DFT results

When LuNbN2 (P63/mmc) is calculated with HSE06, the Debye temperature ΘD from the average sound velocity is 623.0 K.
We ran GGA-PBEsol on SnSi5 (P2/c) and found that its Debye temperature ΘD from the average sound velocity is 470.4 K.
When BeCu2Br4 (I-42m) is calculated with GFN1-xTB (tight binding), the Debye temperature ΘD from the average sound velocity is 176.1 K.
When LaInS2 (R-3m) is calculated with r²SCAN, the Debye temperature ΘD from the average sound velocity is 226.2 K.
We ran GGA-PBEsol on In2SnGeS4 (P2/m) and found that its Debye temperature ΘD from the average sound velocity is 255.5 K.
When ScRhPd2 (P4/mmm) is calculated with HSE06, the Debye temperature ΘD from the average sound velocity is 357.9 K.
When AuGa (P21/m) (lattice fixed to that of AuAl) is calculated with GGA-PBEsol, the Debye temperature ΘD from the average sound velocity is 226.3 K.
When BaNbAs2 (R-3m) is calculated with GGA-PBEsol, the Debye temperature ΘD from the average sound velocity is 292.5 K.
When SrCd2Sn2 (P21/m) (lattice fixed to that of SrZn2Sn2) is calculated with GGA-PBEsol, the Debye temperature ΘD from the average sound velocity is 215.4 K.
We ran HSE06 on BaLaTe2 (R-3m) and found that its Debye temperature ΘD from the average sound velocity is 198.1 K.
We ran MACE-MPA-0 (machine-learned potential) on NaLiTiTeO6 (R3) and found that its Debye temperature ΘD from the average sound velocity is 398.2 K.
When Mo5Al (C2/m) is calculated with GGA-PBEsol, the Debye temperature ΘD from the average sound velocity is 462.4 K.
When RbBeSb (P63/mmc) is calculated with GGA-PBEsol, the Debye temperature ΘD from the average sound velocity is 255.2 K.
We ran GGA-PBEsol on Ni6GaAl5 (Cmmm) and found that its Debye temperature ΘD from the average sound velocity is 503.5 K.
When Ti2Pd2GeSi (R3m) is calculated with GGA-PBEsol, the Debye temperature ΘD from the average sound velocity is 384.0 K.
When ordered In0.2Ga0.8As0.2Sb0.8 (Cm) is calculated with PET-MAD-S 1.6 (machine-learned potential), the Debye temperature ΘD from the average sound velocity is 247.9 K.
We ran r²SCAN on wurtzite BeTe (P63mc) and found that its Debye temperature ΘD from the average sound velocity is 337.9 K.
When Co2GaGe (Fm-3m) is calculated with GGA-PBEsol, the Debye temperature ΘD from the average sound velocity is 373.5 K.
When MoPt2Zn (P4/mmm) is calculated with HSE06, the Debye temperature ΘD from the average sound velocity is 364.8 K.
We ran GGA-PBEsol on Rb2InSbTe4 (P2/m) and found that its Debye temperature ΘD from the average sound velocity is 163.6 K.